According to DD-RSH-CAM, an O vacancy (Vac_O) in VNb9O25 in I-4 (at (x, y, z) = (0.18, 0.78, 0.01), Wyckoff 8g) (remark: further charges may be stable; By its imaginary polar vibration the perfect crystal would distort at 0 K, and these numbers are for the undistorted form) has a (+1/+2) double donor level above the valence band of 4.52 eV, a (+1/+2) double donor level below the conduction band of 0.00 eV, a (0/+1) donor level above the valence band of 4.52 eV and a (0/+1) donor level below the conduction band of 0.00 eV.
According to PBEsol, CsSiS3 in P-1 has an electron effective mass m* of 0.88 m_e.
At the r2SCAN level, In3Sr2Ba3 in Immm shows a stiffness coefficient c11 of 33.6 GPa, a stiffness coefficient c12 of 12.8 GPa, a stiffness coefficient c13 of 14.2 GPa, a stiffness coefficient c22 of 39.4 GPa, a stiffness coefficient c23 of 7.5 GPa and a stiffness coefficient c33 of 29.7 GPa.
At the r2SCAN+rVV10 level, K4Ce3BiSe8 in R-3m shows a net magnetic moment μ of 0.06 Bohr magnetons per atom.
According to HSE06+D3(BJ), antimony arsenide (SbAs) in Pmma (Pmma atomic arrangement with 33% mixed pairs) (remark: doubtful: it includes the strain energy of another functional's geometry) has a ΔE relative to the Imm2 configuration of 93.61 meV per atom.
According to r2SCAN0, CH7N7O4 in Pc ((001)-plane biaxial strain: +3.6%) has a calculated min. direct gap of 4.979 eV.
According to r2SCAN+U, h-indium manganite in P6_3cm (at 300 kelvin) has a cubic anharmonic force as a percentage of the harmonic force at classical thermal displacements of 16, a four-phonon percentage of the total scattering rate of heat-carrying phonons of 9 and a tunnelling contribution as a percentage of thermal conductivity of 12.
At the r2SCAN level, CrZn3N4 in Pmn2_1 shows a k²_max (thickness-shear mode) of 2.2 %, a maximum effective transverse piezoelectric coefficient e_31,f of 0.72 C/m² and a maximum energy harvesting figure of merit of 3.7 GPa.
According to r2SCAN, PtRh5Ta6 in Immm has a stiffness coefficient c11 of 323 GPa, a stiffness coefficient c12 of 185 GPa, a stiffness coefficient c13 of 256 GPa, a stiffness coefficient c22 of 434 GPa, a stiffness coefficient c23 of 183 GPa and a stiffness coefficient c33 of 324 GPa.
At the HSE06 level, cesium tetrafluoroarsenate(III) (CsAsF4) in P2_1 shows a calculated band gap of 6.22 eV.
At the r2SCAN level, Tl6RuO6 in R-3 shows a N(E_F) with SOC of 0.18 per eV per atom.
At the HSE06 level, Sc3La2 in R-3m shows a calculated band gap of 0.00 eV.
According to r2SCAN with HSE06 band edges, lisiguangite (PtCuBiS3) has a p-type Fermi-level pinning energy relative to the valence band maximum of -0.39 eV and an n-type Fermi-level limit below the conduction band edge of -0.13 eV.
According to PET-MAD-S 1.6 (machine-learned potential), Ag2HfZn3 in P4/mmm (remark: doubtful: it relaxed to a cell whose proportions differ from the given one's by over 8%; without LO-TO splitting) has a highest phonon wavenumber at q = 0 (without LO–TO splitting) of 183 cm^-1.
According to r2SCAN, PuRhBaS3 in Cmcm has an electric field gradient V_zz at Ba of -4.24 ×10²¹ V/m², a Ba quadrupolar asymmetry parameter η_Q of 0.74, a modulus of the barium nuclear quadrupole coupling e²Qq/h of 24.2 MHz, a highest NQR transition frequency for Ba of 13.2 MHz, an electric field gradient V_zz at Rh of -9.26 ×10²¹ V/m² and a Rh quadrupolar asymmetry parameter η_Q of 0.84.
According to r2SCAN, Zn2PbBaF8 in I-4 has a ⟨q_Bader⟩(Ba) of 1.74 e, a ⟨q_Bader⟩(Pb) of 1.65 e, a ⟨q_Bader⟩(Zn) of 1.48 e and a ⟨q_Bader⟩(F) of -0.79 e.
According to HSE06 + spin-orbit coupling, conduction-band electrons in SrBa2B6O12 in R-3c has a thermoelectric power at 900 K and a carrier density of 1e+18 cm⁻³ of -566 μV/K, a thermoelectric power at 900 K and a carrier density of 1e+19 cm⁻³ of -368 μV/K and a thermoelectric power at 900 K and a carrier density of 1e+20 cm⁻³ of -181 μV/K.
According to r2SCAN, Ca3Zn4Ge4 in Immm (remark: metallic, and in good metals electrons carry most of the heat) has a B/G of 1.47, a longitudinal sound velocity v_L of 4.93 km s⁻¹, a shear wave velocity of 2.94 km s⁻¹, a Debye velocity of 3.26 km s⁻¹, a Debye temperature T_D of 355 K and an amorphous limit of the lattice thermal conductivity of 0.81 W/(m·K).
According to r2SCAN+rVV10, Be2TeSe in P-4m2 has a cell volume per atom of 19.6 Å3/atom.
At the r2SCAN with HSE06 band edges level, substitutional N on the S site (NS) in Mg6SeS5 in C2/m (at (x, y, z) = (0, 0.33, 0), Wyckoff 4g) shows a ZPL energy for electron capture by the 0 charge state of 3.03 eV, a reorganisation energy λ for electron capture by a centre of charge 0 of 0.91 eV, an average phonon energy for electron capture in charge state 0 of 34 meV, a S (Huang–Rhys, lower bound) for e⁻ capture at q = 0 of 26.8, a classical electron capture barrier for charge state 0 of 1.23 eV and a PL band maximum ħω_max for radiative capture of a CBM electron in charge state 0 of 2.12 eV.
At the HSE06 level, substitutional Ti on the Al site (TiAl) in ABW-type AlRbSiO4 shows a (0/+1) donor level above the valence band of 4.18 eV and a (0/+1) donor level below the conduction band of 2.07 eV.
At the r2SCAN+rVV10 level, CsCdCmSe3 in Cmcm shows a VB1–VB2 splitting in the spin channel of the VBM of 0.00 eV.
At the r2SCAN level, Sc5CrRu6 in Immm shows a ΔE_f of -0.45 eV atom⁻¹.
According to r2SCAN, Mo2ScYC3 in Cm has an Y 4d partial density of states at the Fermi level per eV per Y atom of 0.30, a Sc 3d partial density of states at the Fermi level per eV per Sc atom of 0.35, a Mo 4d partial density of states at the Fermi level per eV per Mo atom of 0.56 and a C 2p partial density of states at the Fermi level per eV per C atom of 0.12.